Calculated properties

[DFT-r2SCAN] Au2Pd2Ti (C2/m, #12) (remark: metallic, and in good metals electrons carry most of the heat): Pugh's ratio B/G = 3.04, longitudinal sound velocity = 4.31 km s⁻¹, speed of sound (transverse waves) = 2.06 km s⁻¹, average acoustic velocity = 2.32 km s⁻¹, TD = 274 K, glass limit of κ_lat = 0.74 W/(m·K)
[DFT-r2SCAN] Sc2Si (P-62m, #189) (remark: metallic, and in good metals electrons carry most of the heat): Pugh's ratio B/G = 1.62, longitudinal sound velocity = 6.98 km s⁻¹, speed of sound (transverse waves) = 4.06 km s⁻¹, average acoustic velocity = 4.50 km s⁻¹, TD = 491 K, glass limit of κ_lat = 1.1 W/(m·K)
[DFT-r2SCAN] FeIr4La2P3 (P-4m2, #115) (remark: metallic, and in good metals electrons carry most of the heat): Pugh's ratio B/G = 2.03, longitudinal sound velocity = 5.14 km s⁻¹, speed of sound (transverse waves) = 2.80 km s⁻¹, average acoustic velocity = 3.12 km s⁻¹, TD = 361 K, glass limit of κ_lat = 0.90 W/(m·K)
[DFT-r2SCAN] Ca2N3V (Cmc21, #36): Pugh's ratio B/G = 2.45, longitudinal sound velocity = 7.28 km s⁻¹, speed of sound (transverse waves) = 3.74 km s⁻¹, average acoustic velocity = 4.19 km s⁻¹, TD = 505 K, glass limit of κ_lat = 1.3 W/(m·K)